Calculated properties

* kotulskite (palladium monotelluride), (10-10)-oriented surface, sites: 1: RPA, on RPBE's structures H adsorption energy (RPA) 0.29 eV